DFT results

r2SCAN+rVV10 run on (01-12)-oriented AlScCO surface in R-3m, No. 166 (remark: about 1.2 eV less on a face of like energy) finished: surface ionisation energy I at the semilocal level = 3.36 eV, surface electron affinity χ from a semilocal functional = 2.76 eV
r²SCAN run on (3-2-12)-oriented Ba6SrZrB6O18 surface in R-3, No. 148 finished: surface ionisation energy I at the semilocal level = 5.75 eV, surface electron affinity χ from a semilocal functional = 1.06 eV
r²SCAN run on (010)-oriented SnCs2F4 surface in Pnma, No. 62 finished: surface ionisation energy I at the semilocal level = 4.64 eV, surface electron affinity χ from a semilocal functional = 1.97 eV
r2SCAN+rVV10 run on (112)-oriented KCsSi2 surface in I41/acd, No. 142 (remark: about 0.5 eV more on a face of like energy) finished: surface ionisation energy I at the semilocal level = 2.36 eV, surface electron affinity χ from a semilocal functional = 0.85 eV
r2SCAN+rVV10 run on (100)-oriented CdK2GeS4 surface in I-42m, No. 121 finished: surface ionisation energy I at the semilocal level = 6.39 eV, surface electron affinity χ from a semilocal functional = 3.40 eV
r2SCAN+rVV10 run on (10-12)-oriented InGeAsO6 surface in P-31c, No. 163 finished: surface ionisation energy I at the semilocal level = 8.40 eV, surface electron affinity χ from a semilocal functional = 5.61 eV